DFT results

Calculations on germanium (space group Cmcm, orthorhombic) with DFT-LDA yield a unit cell volume of 174.5 Å³ and a number of atoms in the cell of 8. Calculations on NbRh (space group Pmma) with GGA-PBEsol yield a unit cell volume (4 atoms) of 61.60 Å³ and a volume per atom of 15.40 Å³. Calculations on La2Si2O7 (space group P21/m) with GGA-PBEsol yield a unit cell volume (Z = 2) of 321.6 Å³. With r²SCAN, we obtain for MnZn₁₅Ge₁₆As₂₄P₈ (space group P1, triclinic) a unit cell volume of 1402 Å³ and a number of formula units Z of 1. Calculations on alpha-mercury(I) molybdate with r²SCAN yield a unit cell volume (Z = 4) of 460.3 Å³ and a volume per atom of 16.44 Å³. Calculations on GeSi9 (space group Imm2) with PET-OMAD-S (machine-learned potential) yield a unit cell volume of 405.3 Å³ and a number of formula units Z of 2. With GFN1-xTB (tight binding), we obtain for SnSi₂ (space group P3̄m1, trigonal) a unit cell volume (6 atoms) of 149.2 Å³. Calculations on VMoPt₂ (space group Cmmm, orthorhombic) with r²SCAN yield a unit cell volume of 118.0 Å³, a number of formula units Z of 2 and a volume per atom of 14.75 Å³. With r²SCAN, we obtain for In₂NAs (space group R3m, rhombohedral) a unit cell volume (hexagonal axes, Z = 6) of 515.8 Å³. Calculations on In5Al3N8 (space group C2/m) with PET-OMat-S (machine-learned potential) yield a unit cell volume of 362.1 Å³ and a number of formula units Z of 2. Calculations on SrCaPtAu (space group C2, monoclinic) with HSE yield a unit cell volume (Z = 2) of 210.7 Å³ and a volume per atom of 26.33 Å³. With GGA-PBEsol, we obtain for Zn₅SSe₄ (space group I4/mmm, tetragonal) a unit cell volume of 357.9 Å³ and a number of formula units Z of 2. Calculations on BaAu2SnTe4 (space group I222) with MACE-MPA-0 (machine-learned potential) yield a unit cell volume of 586.6 Å³ and a number of atoms in the cell of 16. Calculations on HoNiC2 (space group Amm2) with r²SCAN yield a unit cell volume (Z = 2) of 94.80 Å³ and a volume per atom of 11.85 Å³. With r²SCAN, we obtain for AgBiOSe (space group Pca2₁, orthorhombic) a unit cell volume of 307.4 Å³ and a number of atoms in the cell of 16. With PET-OMat-S (machine-learned potential), we obtain for barium silicide (space group Fddd, orthorhombic) a unit cell volume (Z = 8) of 618.0 Å³. Calculations on B2 ScRu (space group Pm-3m) with r²SCAN yield a unit cell volume (Z = 1) of 32.56 Å³ and a volume per atom of 16.28 Å³. Calculations on MnGa₃₁Sb₂₄As₈ (space group Cm, monoclinic) with r²SCAN+rVV10 yield a unit cell volume of 3442 Å³, a number of formula units Z of 2 and a volume per atom of 26.89 Å³. With r²SCAN+rVV10, we obtain for W₃N₄ (space group R3̄m, rhombohedral) a unit cell volume (hexagonal axes) of 226.6 Å³ and a number of formula units Z of 3. With GGA-PBEsol, we obtain for Sr₂NiAuP₂ (space group P6̄m2, hexagonal) a unit cell volume of 126.3 Å³ and a number of atoms in the cell of 6. Calculations on MgSnHg2S4 (space group I-42m) with PET-OMAD-S (machine-learned potential) yield a unit cell volume of 420.1 Å³ and a number of atoms in the cell of 16. Calculations on Ta₃Hf₂N₅ (space group Amm2, orthorhombic) with r²SCAN yield a unit cell volume of 223.9 Å³, a number of atoms in the cell of 20 and a volume per atom of 11.20 Å³. With GGA-PBEsol, we obtain for cubic barium metastannate (space group Pm3̄m, cubic) a unit cell volume of 70.18 Å³, a number of atoms in the cell of 5 and a volume per atom of 14.04 Å³. Calculations on SnGe₃S₈ (space group P4̄, tetragonal) with GGA-PBEsol yield a unit cell volume of 294.2 Å³ and a number of formula units Z of 1.